compound	symmetry	case	functional	Sommerfeld parameter γ [mJ/(mol K²)]
trigonal TiIrCuAl$_{5}$	P3m1	+2% biaxial strain in the (0001) plane	PBEsol+DMFT	10.784
tetragonal NbVSi	P4/nmm	-	PBEsol+DMFT	4.218
orthorhombic CoPt$_{3}$Ni$_{4}$	Imm2	-	PBEsol+DMFT	107.52
tetragonal SrCoCuGe$_{2}$	I$\bar{4}$m2	on the lattice of SrPdCuGe2	PBEsol+DMFT	19.410